Simulation summary

Q: What does r²SCAN give for Ir1 Sc4 Te1 (space group #62)?
A: The field gradient Vzz (Te) is -7.04 ×10²¹ V/m² and the field gradient's asymmetry (Te) is 0.78.

Task: estimate the HSE result for Nb3 S4 (space group #176).
Answer: density of states within about 0.4 eV of the Fermi level 0.314 states/eV per atom

Q: What does r²SCAN give for Ni3 Sc4 Zn1 (space group #123)?
A: The states at the Fermi level is 0.69 per eV per atom.

Q: What does r²SCAN give for Cu1 Nb1 Te2 (space group #186)?
A: The net moment is 0.00 μB/atom.